Simulation summary

| crystal | space group | theory | unit-cell volume [Å³] | number of atoms in the cell | volume per atom [Å³] |
|---|---|---|---|---|---|
| Zn2BeSSe2 | Imm2 | HSE06 hybrid DFT | 239.1 | 12 | 19.92 |